HSE06 gives Cs2TlMoCl6 (Fm-3m) a calculated VBM–CBM gap of 3.68 eV. r2SCAN+rVV10 gives C4H6S4 (P21/c) a bulk modulus K of 13 GPa. r2SCAN predicts that Eu5Pt2 (C2/c) has a total magnetic moment per atom of 5.20 μB per atom. r2SCAN gives RbTaN2 (I-42d) an E(VB) − E(VB−1) of 0.00 eV.